- Sc₅In₂Bi₂ in Cmce, orthorhombic: r2SCAN+rVV10 E_hull 0.0 meV per atom, energy of cohesion 4.18 eV atom⁻¹, density of states at the Fermi level 0.55 per eV per atom, bare linear specific-heat coefficient γb 11.61 mJ/(mol K²), crystal density 6.55 g/cm3, formation enthalpy with spin-orbit coupling -0.671 eV atom⁻¹
- Ba4MgSbO8 in Cmmm: DFT-r2SCAN E_hull 0.0 meV per atom, energy of cohesion 5.10 eV atom⁻¹, density of states at the Fermi level 0.30 per eV per atom, bare linear specific-heat coefficient γb 9.9 mJ/(mol K²), crystal density 6.09 g/cm3, formation enthalpy with spin-orbit coupling -2.587 eV atom⁻¹
- YFe₄As₁₂ in Im3̄, cubic: DFT-r2SCAN E_hull 25 meV per atom, energy of cohesion 3.65 eV atom⁻¹, density of states at the Fermi level 0.30 per eV per atom, bare linear specific-heat coefficient γb 12.1 mJ/(mol K²), crystal density 7.10 g/cm3
- La₂YAl₂ in P4/mbm, tetragonal: DFT-r2SCAN E_hull 61 meV per atom, energy of cohesion 4.16 eV atom⁻¹, density of states at the Fermi level 1.05 per eV per atom, bare linear specific-heat coefficient γb 12.40 mJ/(mol K²), crystal density 4.59 g/cm3
- CoPt₂ in Cm, monoclinic: DFT-r2SCAN E_hull 101 meV per atom, energy of cohesion 5.41 eV atom⁻¹, density of states at the Fermi level 0.74 per eV per atom, bare linear specific-heat coefficient γb 5.25 mJ/(mol K²), crystal density 17.5 g/cm3, formation enthalpy with spin-orbit coupling -0.038 eV atom⁻¹
- Ni₇Al₂ in P3̄m1, trigonal: PBEsol+DMFT linear specific heat coefficient γ 26.568 mJ/(mol K²)
- Ta₂MoCo₆Al₃ in P4/mmm, tetragonal: PBEsol+DMFT linear specific heat coefficient γ 19.98 mJ/(mol K²)
- NbNi8 in I4/mmm, (100) surface, 3.7 Å film: PBEsol+DMFT linear specific heat coefficient γ 104.49 mJ/(mol K²)
- HfVB₃ in Cmcm, orthorhombic: DFT-r2SCAN E_hull 88 meV per atom, energy of cohesion 6.84 eV atom⁻¹, density of states at the Fermi level 0.19 per eV per atom, bare linear specific-heat coefficient γb 2.25 mJ/(mol K²), crystal density 9.06 g/cm3, formation enthalpy with spin-orbit coupling -0.922 eV atom⁻¹
- TaMo3 in Immm: PBEsol+DMFT linear specific heat coefficient γ 5.252 mJ/(mol K²)
- YRu2Cd3 in P6/mmm: PBEsol+DMFT linear specific heat coefficient γ 20.754 mJ/(mol K²)
- Ni₆TaSb in Cmmm, orthorhombic, at the lattice parameters of Ni₆BiSb: PBEsol+DMFT linear specific heat coefficient γ 14.512 mJ/(mol K²)
- BaMg₄AgZn₂ in R3̄m, rhombohedral: DFT-r2SCAN E_hull 93 meV per atom, energy of cohesion 1.92 eV atom⁻¹, density of states at the Fermi level 0.43 per eV per atom, bare linear specific-heat coefficient γb 8.08 mJ/(mol K²), crystal density 4.05 g/cm3
- Sc₄NbZn₅ in P4/mmm, tetragonal: DFT-r2SCAN E_hull 56 meV per atom, energy of cohesion 3.30 eV atom⁻¹, density of states at the Fermi level 0.66 per eV per atom, bare linear specific-heat coefficient γb 15.5 mJ/(mol K²), crystal density 5.59 g/cm3
- Co₅₅Fe₂₁Zr₁₄B₁₀ amorphous alloy (at.%): DFT-r2SCAN (remark: a learned potential made the glass) S_vib(300 K) 3.45 k_B per atom, ZPVE 40.6 meV per atom
- YAuAl₄Ge₂ in R3̄m, rhombohedral: DFT-r2SCAN E_hull 0.0 meV per atom, energy of cohesion 4.22 eV atom⁻¹, density of states at the Fermi level 0.18 per eV per atom, bare linear specific-heat coefficient γb 3.44 mJ/(mol K²), crystal density 5.66 g/cm3, formation enthalpy with spin-orbit coupling -0.530 eV atom⁻¹